DFT results

magnesium sulfide (P42/mnm), temperature: 300, mass of: Mg, mass: 54.9 / Boltzmann equation in PET-MAD, on a structure that the potential relaxed and DFT didn't, with Mg's mass set to 54.9 / mean lattice thermal conductivity at 300 K by the Boltzmann equation in a learned potential, with one element's mass changed 15.20 W/(m K) / lattice thermal conductivity in its best direction at 300 K by the Boltzmann equation in a learned potential, with one element's mass changed 18.25 W/(m K) / lattice thermal conductivity in its worst direction at 300 K by the Boltzmann equation in a learned potential, with one element's mass changed 13.68 W/(m K) / ratio of the best direction's lattice thermal conductivity to the worst's at 300 K by the Boltzmann equation in a learned potential, with one element's mass changed 1.33 / mean lattice thermal conductivity with one isotope of each element at 300 K by the Boltzmann equation in a learned potential, with one element's mass changed 16.03 W/(m K) / mean width of the phonons, as a share of their frequency, at 300 K by the Boltzmann equation in a learned potential, with one element's mass changed 1.12 %